Formula; Symmetry; Case; Theory; Remark; Result
tetragonal BaGa₂Se₄; I422, no. 97; -; r2SCAN and r2SCAN+rVV10; -; "largest Pockels coefficient 0.27 pm/V; largest n3r 3.68 pm/V; largest n3r over the permittivity along the field 0.44 pm/V"
tetragonal SrV₂F₁₂; P4̄m2, no. 115; -; r²SCAN; -; "refractive indices for light polarised (across c) 1.527; refractive indices for light polarised (along c) 1.514"
tetragonal AgCu₂TaSe₄; P4̄2m, no. 111; Sr on the Ag site; r2SCAN+rVV10 with HSE06 band edges; -; "unpaired electrons (charge +1) 0.00; unpaired electrons (charge 0) 1"
tetragonal FeIr₄CuGa₂; P4/mmm, no. 123; -; r²SCAN; -; "interband ε2 (3 eV) 18; interband ε2 (5 eV) 7.2"
monoclinic Rb₂K₂IrO₄; C2/m, no. 12; -; r2SCAN shifted to the HSE06 gap; -; "calculated onset above band gap 0.01 eV; onset of direct absorption at 10 per μm 4.02 eV; direct absorption at 589 nm 0.00 per μm; efficiency of an ideal solar cell 0.5 μm thick by direct absorption 6.9 %"
zincospiroffite (Zn₂Te₃O₈); -; (111) facet, terminated by Te over ZnO₃, from the bulk band edges; r²SCAN; -; surface ionization energy 6.48 eV
orthorhombic Mg₃Zr₂O₇; Cmcm, no. 63; -; r²SCAN; -; energy of formation -3.18 eV/atom
rhombohedral Hf₂Mn₃Fe; R3̄m, no. 166; (101̄0)-plane biaxial strain: +0.75%; PBEsol+DMFT; -; "largest lasting moment of a d shell in the paramagnet 0.846 μB; largest instantaneous moment of a d shell 2.194 μB; mass enhancement of the quasiparticles 1.862"
trigonal Ba₃HfZr₂O₉; P3̄m1, no. 164; -; revPBE0; -; calculated smallest direct gap 5.869 eV
hexagonal Mg₂ZrZn₆; P6/mmm, no. 191; -; r²SCAN; -; "plasma frequency 5.74 eV; rms Fermi velocity 6.42 ×10⁵ m/s; resistivity times mean free path 10.4 ×10⁻¹⁶ Ω m²; lowest plasma frequency 5.06 eV; highest plasma frequency 6.90 eV; resistivity times mean free path along best axis 6.91 ×10⁻¹⁶ Ω m²"
cubic Ca₃Cu₄Al₄; I4̄3m, no. 217; -; r²SCAN; -; "field gradient Vzz (Ca) -3.07 ×10²¹ V/m²; field gradient's asymmetry (Ca) 0.00; quadrupole coupling size (Ca) 3.03 MHz; highest NQR line (Ca) 0.649 MHz; field gradient Vzz (Cu) -2.48 ×10²¹ V/m²; field gradient's asymmetry (Cu) 0.00"
hexagonal BaLaPd₄Sn₂; P6̄m2, no. 187; -; r²SCAN; -; "unscreened plasma energy of free electrons 5.09 eV; least unscreened plasma energy over polarisations 1.74 eV; lowest plasmon 10.87 eV; sunlight absorbed by an opaque piece 44 %; daylight through a 10 nm film 44 %; width of hyperbolic range 0.00 eV"
Ba4Cu; Pm-3m; -; r²SCAN; -; "energy above hull 57 meV/atom; cohesive energy 2.37 eV/atom; density 3.66 g/cm³"
cubic Co₂GaGe; Fm3̄m, no. 225; -; GGA-PBEsol; -; "density of states within about 0.4 eV of the Fermi level 0.543 states/eV per atom; spin polarisation near the Fermi level 8.21 %; largest spin moment on one atom 0.615 μB"
NbS on BeTe(110); -; -; r2SCAN with HSE06 band edges; this method failed its lab check; "electron barrier 1.91 eV; hole barrier 0.50 eV"
K4Ni3O6; P1; -; r2SCAN+U; -; "elastic constant (C44) 14.9 GPa; elastic constant (C55) 13.3 GPa; elastic constant (C66) 24.7 GPa; elastic constant (C14) 3.5 GPa; elastic constant (C15) 0.3 GPa; elastic constant (C16) -1.7 GPa"